| crystal | symmetry | case | theory | remark | result | measured |
|---|---|---|---|---|---|---|
| interface between Rh(111) and WO3(010) | - | - | r2SCAN+rVV10 with HSE06 band edges | - | n-type Schottky barrier 0.11 eV | - |
| HfBe5 | P6/mmm | holes | r2SCAN with spin–orbit coupling | The undoped crystal's own electrons and holes change the coefficient by 10 μV/K or more up to 10²¹ per cm³ at 300 K, up to 10²¹ at 600 K and up to 10²¹ at 900 K, and the second set's often at heavier doping and lower temperature too. Those values hang on the overlap, and on giving electrons and holes the same relaxation time. HSE06 gives these bands no gap | thermoelectric power at room temperature and a carrier density of 1e+18 cm⁻³ 10 μV K⁻¹; thermoelectric power at room temperature and a carrier density of 1e+19 cm⁻³ 10 μV K⁻¹; thermoelectric power at room temperature and a carrier density of 1e+20 cm⁻³ 10 μV K⁻¹; thermoelectric power at room temperature and a carrier density of 1e+21 cm⁻³ 10 μV K⁻¹ | - |
| hexagonal Mg3NiMo4N8 | P6_3/mmc, No. 194 | - | r²SCAN | - | net magnetic moment μ 0.00 μ_B/atom | - |
| monoclinic La2Mg3Sn2 | C2/m, No. 12 | - | r²SCAN | - | Im ε_inter at ħω = 0.5 eV 36; Im ε_inter at ħω = 0.75 eV 20; Im ε_inter at ħω = 1 eV 27; Im ε_inter at ħω = 1.25 eV 24; Im ε_inter at ħω = 1.5 eV 24; Im ε_inter at ħω = 2 eV 22 | - |
| orthorhombic Hf2ZrNiRh2Al3 | Amm2, No. 38 | - | r²SCAN | - | E_f -0.84 eV atom⁻¹ | - |
| Rb4RuO4 | C2/m | +3.38% shear strain between [100] and [010] | PBEsol+SOC | - | maximum site-projected spin moment 1.231 Bohr magnetons; maximum absolute site-resolved orbital moment m_orb 0.035 Bohr magnetons | - |
| monoclinic Ca4Cu2Al3 | C2/m, No. 12 | - | r²SCAN | - | mean atomic volume 24.1 Å³/atom | - |
| rhombohedral ZrP2Se6 | R3, No. 146 | hole carriers | HSE06 with spin–orbit coupling | - | peak thermoelectric power factor per relaxation time at room temperature 14 ×10¹⁰ W/(m K² s); peak thermoelectric power factor per relaxation time at 600 K 22 ×10¹⁰ W/(m K² s); peak thermoelectric power factor per relaxation time at 900 K 24 ×10¹⁰ W/(m K² s) | - |
| cubic Sr2MgIrO6 | Fm-3m, No. 225 | - | r²SCAN | - | Vzz(Sr) 0.20 ×10²¹ V/m²; asymmetry parameter of the electric field gradient at Sr 0.00; Sr NQCC (absolute value) 1.49 MHz; position of the highest-frequency peak in the strontium NQR spectrum 0.249 MHz; Vzz(Mg) 0.00 ×10²¹ V/m²; Vzz(O) 7.30 ×10²¹ V/m² | - |
| tetragonal SrCu4In2 | I4/mcm, No. 140 | - | r²SCAN | - | Im ε_inter at ħω = 3 eV 11; Im ε_inter at ħω = 5 eV 4.8 | - |
| Ca4Mg3Al | P4/mmm | - | r²SCAN | - | volume-normalized absorption cross section of a small nanosphere in water (400–700 nm) 31 μm²/μm³; volume-normalized absorption cross section of a small nanosphere in water (700–1350 nm) 7.6 μm²/μm³ | - |
| tetragonal ErPt5Si | P4/mmm, No. 123 | - | r²SCAN | - | bulk modulus B 210 GPa | - |
| tetragonal CsZnTlH4 | I4mm, No. 107 | - | HSE06 | - | calculated density 5.458 g/cm^3; mean nearest-neighbour distance 2.103 Å; lattice parameter a 4.159 Å; unit-cell edge length c 14.30 Å; average H-site bond length (first coordination sphere) 1.942 Å | - |
| orthorhombic CsNa2AgCl4 | Cmcm, No. 63 | - | r2SCAN+rVV10 | - | average electron effective mass 0.46 m0 | - |
| monoclinic SrCr(AsO4)2 | C2/m, No. 12 | - | r2SCAN+U | - | closest As–O contact distance 1.65 Å; closest Cr–O contact distance 1.84 Å; closest Sr–O contact distance 2.56 Å | - |
| orthorhombic Sc3RuSi3 | Pnma, No. 62 | - | linear response in r2SCAN | - | electron-phonon mass enhancement parameter λ 0.47 | - |
| monoclinic MnVS4 | C2/m, No. 12 | - | r2SCAN with spin–orbit coupling | - | m_orb(V) for M ∥ b -0.020 Bohr magnetons | - |
| WRh3Zn2 | P4/mmm | - | r²SCAN | metallic, and in good metals electrons carry most of the heat | bulk modulus divided by modulus of rigidity 2.24; longitudinal wave speed cL 5.37 km/s; transverse elastic wave velocity vt 2.84 km/s; Debye-averaged speed of sound 3.18 km/s; Debye temperature (ΘD) 395 K; minimal lattice thermal conductivity (k_min) 1.1 W/(m K) | - |
| monoclinic CsAg3S2 | C2/m, No. 12 | - | r²SCAN | - | C44 15.1 GPa; C55 13.7 GPa; C66 9.8 GPa; C15 -3.6 GPa; C25 3.7 GPa; C35 3.3 GPa | - |
| Cu2WS4 | P-42m | - | r2SCAN and r2SCAN+rVV10 | - | high-frequency dielectric constant ε∞ 5.81; ionic contribution to the dielectric constant 0.32; RI 2.41; optical birefringence 0.471; sub-bandgap reflectance 0.171; electronic polarizability 22.1 Å³ per formula unit | - |
| MgS | P63mc | - | r²SCAN | - | lowest optical-branch frequency at the BZ center (negative for an imaginary mode) 18.54 1/cm; ε∞ (isotropic average) 3.761; n_avg (long-wavelength limit, mean over directions) 1.939; Δn (ne − no) 0.002 | MgS (Fm-3m): refractive index 2.271 (at 589 nm, 298 K); MgS (rock salt, Fm-3m): electronic permittivity 5.1 |
| triclinic Hg2ReO5 | P-1, No. 2 | - | r2SCAN+rVV10 | - | modulus of rigidity 10.8 GPa; E 29.4 GPa; lateral contraction ratio ν 0.36; calculated density 7.99 g/cm^3; inverse volume compressibility 31.5 GPa; A^U 1.6 | - |
| orthorhombic CuSeF | Pmn2_1, No. 31 | - | HSE06 | - | theoretical bandgap energy 0.00 eV | - |
| Ta2Ni–GaSb(110) interface | - | - | r²SCAN | - | interfacial energy per unit area (γ_int) 0.83 J/m² | - |